Calculated properties

monoclinic C4O2Se4 (P2_1/c, monoclinic) by HSE06+D3 → cell volume (Z = 2) 408.5 Å³
antifluorite Mg2Sn by PBE0 → unit cell volume 309.0 Å³, number of atoms in the cell 12
ZnIn2SnP4 (I-4) by r²SCAN → conventional cell volume (16 atoms) 385.6 Å³
orthorhombic Bi2Se7Sr2 (Imma, orthorhombic) by GGA-PBEsol → cell volume 1312 Å³, number of atoms in the cell 44